Compound; Symmetry; Functional; Remark; Total magnetic moment [μB per formula unit]
NaEuCl3; R3c; r²SCAN+rVV10; -; 7.0
tetragonal PrRu₂Si₂; P4/nmm; r²SCAN; 4f moments left out; 0.00